First-principles data

We ran r2SCAN on SrIrGa [P4/nmm] and found that its λ at the reflectance dip is 450 nm and its dip reflectance is 37 %.

When EuCoGe3 [I4mm] is calculated with r2SCAN, the maximum ρλ over the transport axes is 24.2 ×10⁻¹⁶ Ω m².

When ordered Cd0.75Zn0.25Br2 [R-3m] is calculated with HSE06, the calculated monolayer bandgap Eg is 4.61 eV.

We ran r2SCAN+rVV10 on Ni2PdSe6 [C2/m] and found that its C46 is 23.3 GPa.

We ran r2SCAN with HSE06 band edges on Al_Mg in Mg2GeO4 [Imma] (Wyckoff position 4c at (0.25, 0.25, 0.25), growth conditions giving the defect its lowest formation energy) (remark: further charges may be stable) and found that its formation energy (charge +1, Fermi level at VBM) is -3.47 eV and its formation energy (charge -1, Fermi level at VBM) is 6.53 eV.

We ran HSE06 on the (110) surface of α-CsCl [Pm-3m] (ending in CsCl over CsCl, from the bulk band edges) and found that its conduction band minimum below the vacuum level is -0.03 eV.

When Ti6Nb3NiPd2 [Cmmm] is calculated with MACE-MPA-0 (machine-learned potential), the formation energy from the elements is -0.28 eV atom⁻¹.

When NaNbS2 [P-6m2] (ε_biax = -2% in the (0001) plane) is calculated with LDA, the direction-averaged hole mass mh (harmonic mean) is 0.686 m_e.

When CsScUS5 [Cmcm] is calculated with r2SCAN+rVV10, the net magnetization is 0.00 μB per atom.

We ran r2SCAN on WNi4Pt3 [C2/m] and found that its bulk modulus B0 is 256 GPa.

When a (100)-oriented surface of La3RhAu [Cmcm] (8.2 Å thick) is calculated with HSE06 (remark: doubtful: it includes the strain energy of another functional's geometry), the surface energy σ is 0.89 J m⁻².

When C18H12N2O4 [C2/c] is calculated with r2SCAN+rVV10, the N 2p orbital occupancy per atom is 1.8 and the normalized first moment of the occupied N 2p projected density of states about the VBM is -7.87 eV.

When I41/amd GdVO4(100) on Fm-3m Xe(111) is calculated with r2SCAN+rVV10, the work per unit area to separate the interface into two free surfaces is 0.198 J m⁻², the d_min (film–substrate) is 3.47 angstrom and the interface dipole potential is 0.0475 eV.

We ran r2SCAN on MnNiRuGe [F-43m] and found that its saturation magnetic polarisation Js is 1.13 T and its spin polarization at the Fermi level is 90 %.

We ran r2SCAN on MgHfIrAl [F-43m] and found that its Mg RMS displacement per axis at 298 K is 0.086 angstrom, its Hf RMS displacement per axis at 298 K is 0.062 angstrom, its Ir RMS displacement per axis at 298 K is 0.065 angstrom and its Al RMS displacement per axis at 298 K is 0.076 angstrom.

When the Mössbauer hyperfine parameters of 121Sb in NaLa2SbO6 [R-3] is calculated with r2SCAN, the chemical isomer shift of antimony with respect to InSb is 8.26 mm/s, the Sb Mössbauer quadrupole coupling constant e²qQ is 0.07 mm/s, the Vzz at the Sb nucleus is -0.165 ×10²¹ V/m² and the electric field gradient asymmetry η at the antimony nucleus is 0.00.

When K on BP(110) is calculated with r2SCAN, the interface energy E_int is 0.94 J m⁻².

We ran r2SCAN on CaLaS2 [P4/mmm] and found that its interband part of Im ε(ω) at a photon energy of 0.5 eV is 0.63, its interband part of Im ε(ω) at a photon energy of 0.75 eV is 0.26, its interband part of Im ε(ω) at a photon energy of 1 eV is 0.24, its interband part of Im ε(ω) at a photon energy of 1.25 eV is 0.47, its interband part of Im ε(ω) at a photon energy of 1.5 eV is 0.95 and its interband part of Im ε(ω) at a photon energy of 2 eV is 1.4.

When In2Si [P-3m1] is calculated with r2SCAN, the net magnetization is 0.00 μB per atom.

When Ag2CdSiSe3Te [Cm] is calculated with HSE06, the lowest zone-center optical phonon frequency (negative if imaginary) is 32.34 cm⁻¹.

When RbGeVI6 [P312] is calculated with r2SCAN+U+rVV10, the electron effective mass m* is 10.00 m_e.

When free carriers (electrons) in LiYS2 [R-3m] is calculated with r2SCAN+SOC, the maximum PF/τ at room temperature is 12 ×10¹⁰ W/(m K² s), the maximum PF/τ at 600 K is 32 ×10¹⁰ W/(m K² s) and the maximum PF/τ at 900 K is 57 ×10¹⁰ W/(m K² s).

We ran r2SCAN+rVV10 on Sr3AsI3 [P21/m] and found that its average Bader volume per Sr atom is 20.7 Å³, its average Bader volume per As atom is 46.7 Å³ and its average Bader volume per I atom is 54.8 Å³.

When ScFe2P2 [I4/mmm] is calculated with r2SCAN, the modulus of elasticity in shear is 127 GPa, the Young's modulus of elasticity is 311 GPa, the Poisson's coefficient ν is 0.23, the density ρ is 5.75 g/cm3, the bulk modulus (K) is 191 GPa and the elastic anisotropy index Aᵁ is 0.07.